hybrid DFT (HSE06) predicts that B6P (boron subphosphide) [R-3m] has a calculated smallest direct band-gap energy E_g,dir of 3.49 eV.